DFT (r2SCAN) gives Au2 Ga8 Pt3 [Cmmm] a states at the Fermi level per eV per atom of its element (Pt 5d) of 0.29, a states at the Fermi level per eV per atom of its element (Au 5d) of 0.071, a states at the Fermi level per eV per atom of its element (Ga 4s) of 0.075 and a states at the Fermi level per eV per atom of its element (Ga 4p) of 0.25.
HSE06 + spin-orbit coupling predicts that free carriers (electrons) in Ag2 Ca1 F8 [I422] has a Seebeck coefficient at 900 K (doping 1e+18 per cm³) of -826 μV/K, a Seebeck coefficient at 900 K (doping 1e+19 per cm³) of -627 μV/K, a Seebeck coefficient at 900 K (doping 1e+20 per cm³) of -429 μV/K and a Seebeck coefficient at 900 K (doping 1e+21 per cm³) of -232 μV/K.
r2SCAN with HSE06 band edges gives a Sc-on-Ga antisite in Cu2 Ga1 O4 Sc1 [P-3m1] (in the growth regime where the defect forms most readily) a formation energy with Fermi level in mid gap of 0.01 eV.
DFT (PBEsol) predicts that La1 Ru1 Si2 V1 [I-4m2] has an elastic constant C13 of 102.2 GPa, an elastic constant C33 of 193.2 GPa, an elastic constant C44 of 40.41 GPa, a largest spin moment on one atom of 0.639 μB, a Poisson's ratio (Hill average) of 0.360 and a longitudinal speed of sound in a polycrystal of 5.319 km/s.
DFT (r2SCAN) gives the (100) surface of Co5Ni2 [C2/m] (ending in half a plane of Co over Ni, Co and Co) a work function of 4.39 eV.
DFT (r2SCAN) predicts that Ca1 Cu2 Sb2 Sr1 [P-3m1] has an interband ε2 (0.5 eV) of 0.00, an interband ε2 (0.75 eV) of 0.00, an interband ε2 (1 eV) of 0.03, an interband ε2 (1.25 eV) of 0.25, an interband ε2 (1.5 eV) of 1.7 and an interband ε2 (2 eV) of 19.
DFT (r2SCAN) gives Au1 Pd3 Sn1 [C2/c] a mean Bader basin volume (Pd) of 16.1 Å³, a mean Bader basin volume (Au) of 18.1 Å³ and a mean Bader basin volume (Sn) of 15.8 Å³.
hybrid DFT (HSE06) gives C14H10BrNO2 [Cc] a calculated least direct gap of 3.89 eV and a calculated band gap with spin-orbit coupling of 3.86 eV.